{"compound": "In3W2O10", "space_group": "I222", "method": "r2SCAN", "volume of the unit cell [Å³]": 778.2, "number of atoms in the cell": 60, "volume per atom [Å³]": 12.97}
{"compound": "SnGe2HfO8", "space_group": "Cmm2", "method": "PBEsol", "unit-cell volume (24 atoms) [Å³]": 260.2}
{"compound": "TaGe2", "space_group": "P6222", "method": "PET-OMAD-S (machine-learned potential)", "volume of the conventional unit cell [Å³]": 142.2, "number of atoms in the cell": 9, "volume per atom [Å³]": 15.80}
{"compound": "C6H7N3O3", "space_group": "P21/c", "method": "PET-OMat-S+D3(BJ) (machine-learned potential)", "volume of the conventional unit cell (Z = 4) [Å³]": 707.1}
{"compound": "Zr3Ti2C4N", "space_group": "Imm2", "method": "PET-OMat-S (machine-learned potential)", "unit cell volume (20 atoms) [Å³]": 236.9}
{"compound": "Cd5MgSe4Te2", "space_group": "P3m1", "method": "PBEsol", "volume of the conventional unit cell [Å³]": 357.9, "number of atoms in the cell": 12, "volume per atom [Å³]": 29.83}
{"compound": "Li2MgNi", "space_group": "P-43m", "method": "PBE", "conventional cell volume (16 atoms) [Å³]": 237.9, "volume per atom [Å³]": 14.87}
{"compound": "HfRu2B2", "space_group": "I4/mmm", "method": "r2SCAN", "unit cell volume (Z = 2) [Å³]": 120.2}